C6H8GdNO9S in P-1 by r2SCAN+rVV10 => elastic constant (C11) 72.2 GPa, elastic constant (C12) 15.0 GPa, elastic constant (C13) 23.5 GPa, elastic constant (C22) 58.7 GPa, elastic constant (C23) 9.7 GPa, elastic constant (C33) 34.0 GPa
Mn5V3 in No. 65 by DFT-r2SCAN => elastic constant (C44) 66.6 GPa, elastic constant (C55) 92.4 GPa, elastic constant (C66) 95.0 GPa
HgCaSrP2 in No. 36 by r2SCAN+rVV10 => quadrupole coupling size (Ca) 1.16 MHz, highest NQR line (Ca) 0.247 MHz
GaZn4Cu3 in No. 187 by r2SCAN with the coupling to phonons => Sommerfeld coefficient γ in r2SCAN 5.16 mJ/(mol K²)